Simulation summary

r2SCAN+D3(BJ) run on ordered ReS0.5Se1.5 [P-1] finished: hole conductivity effective mass (directional harmonic mean) = 1.102 m_e
r2SCAN+rVV10 run on Ba2Au3Bi5 [Ibam] finished: ρλ product along the least favorable axis = 53.5 ×10⁻¹⁶ Ω m²
HSE06 + spin-orbit coupling run on junction between In0.25Ga0.75As0.875Sb0.125 and GaAs (substrate: In0.6875Al0.3125P(001)) finished: conduction band offset (second layer relative to the first layer) = 0.175 eV, valence band offset (first layer relative to the second layer) = 0.142 eV, calculated energy gap of the first layer = 0.729 eV, calculated energy gap of the second layer = 1.046 eV
r2SCAN+rVV10 with HSE06 band edges run on Ba2Sr3As4 [P21/c], point defect P(As), site 4e at 0.4 0.53 0.68, in the growth that favours it most (remark: further charges may be stable) finished: formation energy (EF = Eg/2) = 0.05 eV